Ga2B4N3P3 [P3m1] by PET-MAD-S 1.6 (machine-learned potential) -> cell volume (12 atoms) 135.3 Å³, volume per atom 11.28 Å³
c-BP by HSE06+D3 -> cell volume (8 atoms) 90.16 Å³
Zn2MnSnO6 [P-1] by r2SCAN+U+rVV10 -> cell volume (80 atoms) 881.6 Å³
As2S3 [P-1] by r2SCAN+D3(BJ) -> cell volume 492.3 Å³, number of atoms in the cell 20